{"formula": "hexagonal AlNb2B6", "sg": "P6/mmm", "xc": "DFT-LDA", "unit-cell volume [Å³]": 77.71, "number of formula units Z": 1}
{"formula": "Mo3Mn3C", "sg": "Fd-3m", "xc": "r²SCAN", "volume of the unit cell (112 atoms) [Å³]": 1449}
{"formula": "LuTc2 Laves phase", "xc": "r²SCAN", "unit cell volume [Å³]": 211.4, "number of formula units Z": 4}
{"formula": "FeB2", "sg": "Pmmn", "xc": "GGA-PBEsol", "cell volume V [Å³]": 44.91, "number of atoms in the cell": 6}
{"formula": "orthorhombic In2GaP3", "sg": "Imm2", "xc": "GGA-PBEsol", "unit cell volume [Å³]": 282.1, "number of atoms in the cell": 12}
{"formula": "tetragonal Y2VAsO8", "sg": "I-4", "xc": "HSE", "unit cell volume (24 atoms) [Å³]": 280.6, "volume per atom [Å³]": 11.69}
{"formula": "tetragonal Cr2VO5", "sg": "I4_1/amd", "xc": "r2SCAN+U", "unit cell volume (32 atoms) [Å³]": 379.5}
{"formula": "rhombohedral Ba3(BO3)2 (barium orthoborate)", "sg": "R-3c", "xc": "r2SCAN+rVV10", "unit cell volume (hexagonal axes, Z = 6) [Å³]": 1037}